Calculated properties

| crystal | space group | system | measured | method | remark | result |
|---|---|---|---|---|---|---|
| LiNiFeF6 | P42nm, No. 102 | - | - | r²SCAN+U | - | ρ 4.00 g cm⁻³; energy above the convex hull of competing phases -13 meV/atom |
| Ca3La2Pd2 | C2/c, No. 15 | - | - | r²SCAN | - | ρ 4.65 g cm⁻³; energy above the convex hull of competing phases 36 meV/atom; cohesive energy 3.65 eV per atom; total density of states (TDOS) at E_F 1.06 per eV per atom |
| NaBiS2 | R-3m | - | - | r²SCAN | - | ρ 5.13 g cm⁻³; energy above the convex hull of competing phases -105 meV/atom |
| YAgS2 | I41/amd, No. 141 | - | - | HSE06 | - | volume per atom 22.2 Å³ per atom |
| Rb2PtSe2 | Immm | on the lattice of Rb2PtS2 | - | HSE06@PBE | - | theoretical E_gap 2.03 eV |
| Mn5Fe2Se8 | I-4m2, No. 119 | - | - | r²SCAN+rVV10 | - | formation energy per atom -0.69 eV per atom |
| Cs2PdBr6 | P-3m1 | - | - | HSEsol | - | theoretical min. direct gap 1.92 eV; ρ 4.53 g cm⁻³; energy above the convex hull of competing phases 46 meV/atom |
| Sc–V_O pair (threefold O site) in polar-phase HfO2 for Δμ(O) = −2 eV | - | - | - | VASP (PBEsol, Makov-Payne) | - | thermal ionization energy of the first trapped electron 1.46 eV; relaxation energy of the first added electron 0.993 eV; optical detrapping energy of the first captured electron 2.45 eV; effective correlation energy U 0.416 eV; binding energy 0.926 eV |
| NaTl-type LiCd | - | - | - | PBE | - | volume per atom 19.0 Å³ per atom |
| ZrHfNb2N4 | P-6m2 | - | - | rev-vdW-DF2 | doubtful: it includes the strain energy of another functional's geometry | formation energy per atom -1.60 eV per atom |
| Ag | Fm-3m, No. 225 | - | resistivity = 1.59 μΩ cm (DC) | PBEsol | - | ρ(300 K) 1.6 μΩ-cm |
| LiNb2O4 | Pnnm | - | - | PBE | - | net spin moment 0.00 μB/atom |